Simulation summary

Compound; Symmetry; Case; Theory; Remark; Result
Fe₃Ir; Fm3̄m, No. 225; (110) facet, terminated by Fe₃Ir over Fe₃Ir; DFT-r2SCAN; -; "moment within spheres of topmost atoms (Fe) 3.16 μB; moment within spheres of topmost atoms (Ir) 0.87 μB"
L12 Mn₃Rh; Pm3̄m, No. 221; (110) facet, terminated by half a layer of MnRh over 2 Mn; DFT-r2SCAN; -; moment within spheres of topmost atoms (Mn) 4.06 μB
6H-Ba₃InRu₂O₉; -; (101̄0) facet, terminated by half a layer of Ba₂In₂ over O; DFT-r2SCAN; -; moment within spheres of topmost atoms (Ru) 1.42 μB
La₂IrO₅; I4/m, No. 87; (101) facet, terminated by O over O and La; DFT-r2SCAN; -; moment within spheres of topmost atoms (Ir) 1.10 μB
CoIr; I4₁/amd, No. 141; (101) facet, terminated by Co over Ir; DFT-r2SCAN; -; moment within spheres of topmost atoms (Co) 2.14 μB
CrVAsO₆; P4₂nm, No. 102; (100) facet, terminated by 3 O over CrVAs; r2SCAN+U; -; "moment within spheres of topmost atoms (Cr) 2.35 μB; moment within spheres of topmost atoms (V) 0.71 μB"
FeSbO₄; Cmmm, No. 65; (010) facet, terminated by O over FeSbO₂; r2SCAN+U; -; moment within spheres of topmost atoms (Fe) 3.95 μB
Mn5B6; Cmmm; (131) surface, ending in B over Mn2B2; DFT-r2SCAN; -; moment within spheres of topmost atoms (Mn) 2.84 μB
VGe₂; P6₂22, No. 180; (0001) facet, terminated by VGe₂ over VGe₂; DFT-r2SCAN; -; moment within spheres of topmost atoms (V) 1.85 μB
TbMnSi; P4/nmm, No. 129; (102) facet, terminated by Si over Tb and Mn; DFT-r2SCAN; 4f moments left out; moment within spheres of topmost atoms (Mn) 3.66 μB
YCoGe; Pnma, No. 62; (001) facet, terminated by Y over Ge; DFT-r2SCAN; -; moment within spheres of topmost atoms (Co) 1.68 μB
Ca₂RuO₄; P2₁/c, No. 14; (010) facet, terminated by O over O and Ca₂Ru; DFT-r2SCAN; -; moment within spheres of topmost atoms (Ru) 1.02 μB